r2SCAN+rVV10 predicts that SnP (tin monophosphide) in P-3m1, #164 has a ρ of 4.88 g/cc, a cohesive energy (E_coh) of 3.48 eV/atom and a N(EF) of 0.088 per eV per atom. When SnP (GeP type, tetragonal, I4mm) is measured, the density is 5.68 g/cm³ (high-pressure phase quenched to ambient, powder X-ray diffraction). r2SCAN meta-GGA predicts that La₂Sr₂O₅ in P-3m1, #164 has a ρ of 5.70 g/cc, a decomposition energy ΔEd (compound minus competing phases) of 100 meV atom⁻¹ and a cohesive energy (E_coh) of 6.12 eV/atom. r2SCAN+rVV10 gives Y2MnBBi in Cmce a ρ of 7.09 g/cc, a decomposition energy ΔEd (compound minus competing phases) of 147 meV atom⁻¹, a cohesive energy (E_coh) of 4.75 eV/atom and a N(EF) of 0.36 per eV per atom. r2SCAN meta-GGA gives PaFeAl2 in Cmcm a ρ of 8.24 g/cc, a decomposition energy ΔEd (compound minus competing phases) of 8 meV atom⁻¹, a cohesive energy (E_coh) of 4.89 eV/atom and a N(EF) of 0.78 per eV per atom. r2SCAN+rVV10 gives melt-quenched amorphous germanium-antimony-tellurium (25 at.% Ge, 42 at.% Sb and 33 at.% Te) (remark: a learned potential made the glass) a mass density of 5.849 g/cc, a modulus of elasticity in tension of 30.154 GPa, an average CN of 3.017, an average bond length of 2.781 Å and a per-atom formation energy of 0.084 eV/atom. r2SCAN meta-GGA predicts that In₅AlP₄Bi₂ in P3m1, #156 has a ρ of 5.533 g/cc, a mean nearest-neighbour (NN) spacing of 2.591 Å, a lattice parameter a of 4.298 Å, a cell parameter along the c axis of 21.44 Å and an average of the 4 shortest interatomic distances from the Bi site of 2.826 Å. r2SCAN+rVV10 predicts that anti-Th3P4-type Gd₄Sb₃ has a ρ of 8.30 g/cc, a decomposition energy ΔEd (compound minus competing phases) of -31 meV atom⁻¹, a cohesive energy (E_coh) of 4.90 eV/atom and a N(EF) of 0.15 per eV per atom. r2SCAN meta-GGA gives Ag2SiS3 in Cmc21 a ρ of 4.415 g/cc, a mean nearest-neighbour (NN) spacing of 2.242 Å, a lattice parameter a of 11.55 Å, a unit-cell edge length b of 7.050 Å, a cell parameter along the c axis of 6.282 Å and an average nearest-neighbor distance around Si (CN = 4) of 2.151 Å. When Ag2SiS3 (monoclinic, P21/c) is measured, the density is 4.3988 g/cm³ (calculated from X-ray cell). r2SCAN+rVV10 predicts that In₂Te₅ (diindium pentatelluride) in I4/m, #87 has a ρ of 5.97 g/cc, a decomposition energy ΔEd (compound minus competing phases) of -9 meV atom⁻¹ and a cohesive energy (E_coh) of 2.85 eV/atom. r2SCAN meta-GGA gives zircon scandium orthovanadate a ρ of 3.78 g/cc, a decomposition energy ΔEd (compound minus competing phases) of -55 meV atom⁻¹ and a cohesive energy (E_coh) of 6.48 eV/atom. Experimentally, it has a density of 3600 kg/m³. r2SCAN+U predicts that Mn₆SbO₁₂ in R-3, #148 has a ρ of 5.35 g/cc. DFT (PBEsol) gives PbSc₃B in Pm-3m, #221 a ρ of 5.902 g/cc, a mean nearest-neighbour (NN) spacing of 2.507 Å, a lattice parameter a of 4.630 Å and an average of the 2 shortest interatomic distances from the Sc site of 2.315 Å. In experiments on it, a = 4.622 Å (antiperovskite). r2SCAN+rVV10 gives melt-quenched amorphous Hf-La-Ta-O (cation ratio Hf:La:Ta = 63:32:5) (remark: a learned potential made the glass) a mass density of 8.176 g/cc, a modulus of elasticity in tension of 111.529 GPa, an avg. CN of cations of 6.452, an average bond length of 2.231 Å and a per-atom formation energy of -3.724 eV/atom. r2SCAN+U predicts that Mn₅Sr₅O₁₃ in P4/m, #83 has a ρ of 5.40 g/cc and a decomposition energy ΔEd (compound minus competing phases) of 4 meV atom⁻¹. r2SCAN meta-GGA gives Li₄O in P-3m1, #164 a ρ of 1.06 g/cc, a decomposition energy ΔEd (compound minus competing phases) of 15 meV atom⁻¹, a cohesive energy (E_coh) of 3.00 eV/atom and a N(EF) of 0.19 per eV per atom. r2SCAN+rVV10 predicts that melt-quenched amorphous germanium-arsenic-tellurium (40 at.% Ge, 21 at.% As and 39 at.% Te) (remark: a learned potential made the glass) has a mass density of 5.38 g/cc.